DFT results

AlSbSe3 in #36 by HSE06+D3 => magnetic moment per atom 0.00 μB per atom